Computed values

Q: What does DFT (r2SCAN) give for NiPd14Ga [Amm2]?
A: The plasma frequency ωp is 3.87 eV, the square root of the mean-square Fermi velocity is 2.81 ×10⁵ m/s, the λ × ρ0 is 11.5 ×10⁻¹⁶ Ω m², the lowest plasma frequency ωp is 3.03 eV, the maximum plasma energy ħω_p is 4.55 eV and the figure of merit ρλ along the optimal transport axis is 8.33 ×10⁻¹⁶ Ω m².

Task: estimate the HSE06 + SOC result for hexagonal Pt2Si.
Answer: Seebeck coefficient α at 300 K without doping 8 μV/K, Seebeck coefficient α at 600 K without doping 15 μV/K and Seebeck coefficient α at 900 K without doping 21 μV/K

Q: What does DFT (r2SCAN) give for a (110)-oriented gamma′-Fe3PtN surface (top layer FePtN, then 2 Fe and, on the other side, top layer 2 Fe, then FePtN)?
A: The mean specific surface energy is 2.12 J/m^2 and the mean tensile surface stress averaged over in-plane directions is 0.2 N/m.

Task: estimate the DFT (r2SCAN) result for Ba3ScGa2O8 [C2/m].
Answer: mean Ba Bader volume 23.7 Å3, mean Sc Bader volume 8.3 Å3, mean Ga Bader volume 8.8 Å3 and mean O Bader volume 15.0 Å3

Task: estimate the HSE06 + SOC result for Cs2Pd3Se4 [Fmmm].
Answer: Seebeck coefficient α at 900 K without doping -177 μV/K

Q: What does DFT (r2SCAN) give for Mg31ZnO32 [Pm-3m]?
A: The valence-band separation Ev1 − Ev2 is 0.00 eV.

Q: What does rMS-RPBEl give for Au on the Pd site (Au_{Pd}) (site 2 of 5) in CaPd12Sn3 [P4/mmm] (4.17% Au substitution)?
A: The density of states within about 0.4 eV of the Fermi energy is 0.485 states/eV per atom.

Task: estimate the r²SCAN+rVV10 shifted to the HSE06 gap result for C14H8CuF4O5 [P-1].
Answer: energy at which direct absorption first reaches 1 per micrometre 3.71 eV, calculated E_onset − Eg 0.16 eV, energy at which direct absorption first reaches 10 per micrometre 4.26 eV, α_direct at λ = 589 nm 0.00 per μm and theoretical maximum power conversion efficiency of a 0.5 μm thick solar cell from direct absorption 0.3 %